DFT results

[r²SCAN] Rh3Te4 [C2/m]: unit cell volume (14 atoms) = 310.9 Å³, volume per atom = 22.21 Å³
[PBEsol] NaZr2N3 [Immm]: cell volume = 145.1 Å³, number of formula units Z = 2
[r2SCAN+rVV10] YGa3O6 [P2_1/c]: conventional cell volume = 840.8 Å³, number of atoms in the cell = 80
[PBEsol] Mo5Ru3 [P4/mmm]: unit cell volume (Z = 1) = 118.3 Å³
[r²SCAN] MgPtAl2O6 [R3]: unit-cell volume (hexagonal axes, Z = 3) = 285.3 Å³, volume per atom = 9.510 Å³
[r²SCAN] Na2LaSbSe4 [P2/m]: volume of the unit cell = 216.9 Å³, number of atoms in the cell = 8
[PBEsol] Ba4SbP [Cmcm]: unit cell volume = 898.8 Å³, number of formula units Z = 4
[optB86b-vdW] InPS4 [I-4]: unit cell volume (12 atoms) = 289.3 Å³, volume per atom = 24.11 Å³
[r²SCAN] Y3BO6 [Cmc2_1]: conventional cell volume = 486.8 Å³, number of formula units Z = 4
[r²SCAN] CuBF4 [I-4]: unit cell volume (Z = 2) = 148.7 Å³
[r²SCAN] Ti2SiO6 [P42/mnm]: cell volume = 170.8 Å³, number of formula units Z = 2
[HISS] Na2TiN2 [P-3m1]: unit-cell volume (5 atoms) = 75.61 Å³
[PBEsol] ScAu2Zn [Fm-3m]: volume of the unit cell = 271.7 Å³, number of atoms in the cell = 16
[HSE06] Ti2Ag [I4/mmm]: volume of the unit cell (Z = 2) = 102.7 Å³
[HSE06] FeOCl-type TiOCl: unit cell volume (6 atoms) = 115.5 Å³
[r²SCAN] Ba5Ga5Sb [P-6m2]: unit cell volume (Z = 1) = 339.9 Å³
[SevenNet-l3i5 (machine-learned potential)] SrMg2As2 [P-3m1]: cell volume (Z = 1) = 128.0 Å³, volume per atom = 25.60 Å³
[r2SCAN+rVV10] C10H6Br2Cl2CuF2N2 [P2_1/c]: conventional cell volume = 662.0 Å³, number of atoms in the cell = 50
[r2SCAN+rVV10] C14H15N3O3 [P-1]: volume of the unit cell (Z = 2) = 606.9 Å³, volume per atom = 8.670 Å³
[LDA] Pb6Sn2Se7Te [Pm]: cell volume = 437.0 Å³, number of atoms in the cell = 16, volume per atom = 27.31 Å³
[PET-OMAD-S (machine-learned potential)] Sc2ZnSi [P4/mmm] (remark: doubtful: it relaxed to a cell whose proportions differ from the given one's by over 8%): cell volume V = 69.73 Å³, number of atoms in the cell = 4, volume per atom = 17.43 Å³
[r²SCAN] CuAl6 [Cmcm]: unit cell volume = 438.8 Å³, number of atoms in the cell = 28, volume per atom = 15.67 Å³
[r²SCAN] Y2ScAlO6 [P-6m2]: volume of the unit cell (10 atoms) = 126.6 Å³, volume per atom = 12.66 Å³
[HSE06] TiTe [I4_1md]: volume of the conventional unit cell = 164.5 Å³, number of formula units Z = 4
[r²SCAN] CaPdCuGa [R3m]: unit cell volume (hexagonal axes, 12 atoms) = 237.4 Å³
[PBE] Cs2Te3 [Cmc21]: volume of the conventional unit cell (20 atoms) = 947.9 Å³
[PBE+SOC] ordered Rb0.5K0.5H [P4/mmm]: cell volume (4 atoms) = 102.8 Å³, volume per atom = 25.70 Å³
[r2SCAN+rVV10] PdAs2 [Pa-3]: unit cell volume = 216.6 Å³, number of atoms in the cell = 12, volume per atom = 18.05 Å³
[r²SCAN] Zr4RhPt [I422]: unit-cell volume (12 atoms) = 240.5 Å³
[r²SCAN] Ca2AlAsS2 [R3m]: conventional cell volume (hexagonal axes) = 834.5 Å³, number of atoms in the cell = 36, volume per atom = 23.18 Å³
[SevenNet-0 (machine-learned potential)] Fe5Ga2Ge [I4/mmm]: volume of the unit cell = 194.9 Å³, number of formula units Z = 2
[GFN1-xTB (tight binding)] InAl4PAs4 [R3m]: unit cell volume (hexagonal axes) = 675.6 Å³, number of formula units Z = 3